Calculated properties

| Formula | Space group | Method | Hyperbolic bandwidth [eV] | C* value in CIELAB colour space | Color coordinate L* | Redness (a*) | CIE 1976 colour parameter b* | Smallest eigenvalue of the plasma frequency tensor [eV] |
|---|---|---|---|---|---|---|---|---|
| Y3GeS2 | P3_112 | r2SCAN meta-GGA | 0.00 | 4 | 61 | 1 | -3 | 3.64 |
| NbRhGe | Pnma | r2SCAN meta-GGA | 0.00 | 3 | 79 | 1 | 3 | 1.45 |